Simulation summary

* I-43m Li3NbO4(100) on P42/ncm AuI(001): r2SCAN+rVV10 with HSE06 band edges valence offset (film less substrate) -2.22 eV, conduction offset (film less substrate) 1.16 eV
* SnGa8Fr6 (space group Cm), closely spaced impurity pair: vdW-DF2 (remark: doubtful: it includes the strain energy of another functional's geometry) interaction energy of the pair (negative for attraction) -0.136 eV
* TmNiC2 (space group Amm2): r2SCAN meta-GGA plasma frequency 3.34 eV, rms Fermi velocity 4.62 ×10⁵ m/s, resistivity times mean free path 21.0 ×10⁻¹⁶ Ω m², lowest plasma frequency 1.90 eV, highest plasma frequency 4.83 eV, resistivity times mean free path along best axis 9.96 ×10⁻¹⁶ Ω m²
* Zn3Rb2SiAs4 (space group C222): r2SCAN+rVV10 theoretical band gap 0.51 eV
* Ruddlesden-Popper Zr2Ba3S7 (space group I4/mmm): r2SCAN+rVV10 (remark: has imaginary modes) most imaginary phonon frequency -63 cm-1, highest phonon frequency 460 cm-1, highest longitudinal phonon frequency at gamma 433 cm-1
* ZnMgSi2P4 (space group I-4), P 2p core level, reference: CoP, in space group 62: r2SCAN meta-GGA binding energy from the valence band top 127.65 eV, binding energy shift -1.85 eV, initial state part of the shift -2.51 eV, screening part of the shift 0.66 eV
* cubic SrCl2(111)/cubic HfO2(110) interface, coincidence cell 3: r2SCAN+rVV10 with HSE06 band edges valence offset (film less substrate) -0.0765 eV, conduction offset (film less substrate) 1.14 eV
* Rb7Au5O2 (space group Immm), electrons: r2SCAN + SOC (remark: The undoped crystal's own electrons and holes change the coefficient by 10 μV/K or more up to 10¹⁸ per cm³ at 900 K, and the second set's often at heavier doping and lower temperature too. Those values hang on the gap, and on giving electrons and holes the same relaxation time. r2SCAN usually makes a gap too narrow) highest power factor over relaxation time (300 K) 5.3 ×10¹⁰ W/(m K² s), highest power factor over relaxation time (600 K) 15 ×10¹⁰ W/(m K² s), highest power factor over relaxation time (900 K) 25 ×10¹⁰ W/(m K² s)